Computed values

Q: What does r2SCAN+rVV10 give for the monoclinic Ni₁₂OsTa₇Te₁₂ (001) surface (space group P2/m, #10) (no spin)?
A: The E_surf is 0.19 J/m².

Q: What does DFT-r2SCAN give for the monoclinic NiP₂ (100) surface (no spin)?
A: The E_surf is 0.94 J/m².

Q: What does mBEEF give for the (110) surface of Ir2Ni (space group I4/mmm) (9.5 Å film) (remark: doubtful: it includes the strain energy of another functional's geometry)?
A: The E_surf is 2.99 J/m².

Task: estimate the DFT-r2SCAN result for the (111) surface of CaPd4Sn2 (space group P42/mnm) (remark: perhaps lowered by a distortion).
Answer: E_surf 1.05 J/m²